Computed values

- La₄BiPS₂ (space group P2/m, No. 10): r2SCAN+rVV10 nearest-neighbour La–S distance 2.94 Å, nearest-neighbour La–P distance 3.02 Å, nearest-neighbour La–Bi distance 3.16 Å